First-principles data

- Al5 Co2 Ta1 in I4/mmm, #139, pressurized to 6 GPa: EAM (force field) (remark: doubtful: it relaxed to a cell whose proportions differ from the given one's by over 8%) atomic volume 14 A^3/atom
- Co5 Ti6 in Immm, #71: PBEsol enthalpy of formation -0.3 eV per atom
- Cu2 La1 O4 in C2/c, #15: r2SCAN theoretical band gap Eg 0.4 eV
- Ag3 O8 P2 Rh1 in C2/m, #12: r2SCAN (remark: has imaginary modes; without LO-TO splitting) highest phonon wavenumber at q = 0 (without LO–TO splitting) 1100 1/cm
- η-carbide W6Fe6C: r2SCAN + SOC total spin magnetisation (μ₀M_spin) 0.98 T
- orthorhombic Sb2Se3 in Pnma, #62, substitutional arsenic on the selenium site, 4c site at fractional coordinates (0.37, 0.25, 0.55), growth optimized for forming this defect: r2SCAN+rVV10 with HSE06 band edges defect formation energy with EF halfway between the VBM and CBM 0.50 eV
- Br6 Ge1 Sr1 in Fm-3m, #225: LDA theoretical band gap Eg 0.0 eV
- L12 TiPd3 in Pm-3m, #221, substitutional zinc on the palladium site, 1-in-24 replacement: r2SCAN+SOC energy of substitution 1.0 eV
- orthorhombic BaCO3 (101)/cubic SrTiO3 (100): r2SCAN+rVV10 with HSE06 band edges VBO (BaCO3 relative to SrTiO3) -0.51 eV, CBO (BaCO3 relative to SrTiO3) 2.42 eV
- Co3NiB4 in Pm: r2SCAN elastic constant C44 162 GPa, elastic constant C55 138 GPa, elastic constant C66 214 GPa, elastic constant C15 8.1 GPa, elastic constant C25 3.2 GPa, elastic constant C35 -0.7 GPa
- Sr2PdIn2Sn4 in I4/mmm, Ba substituting for Sr, 1 in 8: r2SCAN a 7.087 Å, c-axis length 9.844 Å, average nearest-neighbor distance at the 12-coordinate dopant site 3.587 Å, atomic volume change ΔΩ/Ω0 0.565 %
- Ni2 Te3 Zr1 in P2_1/m, #11: r2SCAN+rVV10 elastic constant C44 21.4 GPa, elastic constant C55 15.1 GPa, elastic constant C66 12.1 GPa, elastic constant C15 5.5 GPa, elastic constant C25 7.4 GPa, elastic constant C35 16.8 GPa
- Ge2 Sb4 Zn3 in P-43m, #215: r2SCAN+D4 enthalpy of formation 0.1 eV per atom
- Ca10AlTi8TaSi10O50 in P-1: r2SCAN average Ca Bader charge 1.64 e, average Al Bader charge 2.61 e, average Ti Bader charge 2.40 e, average Ta Bader charge 3.07 e, average Si Bader charge 3.31 e, average O Bader charge -1.49 e
- P1 Ti2 in Pnma, #62: PBEsol enthalpy of formation -1.2 eV per atom
- Ba2 N8 Sr1 U3 in R3m, #160: r2SCAN energy above the convex hull 21 meV per atom, cohesion energy 5.68 eV per atom, ρ 7.36 g cm⁻³, energy of formation including the spin-orbit interaction -1.400 eV per atom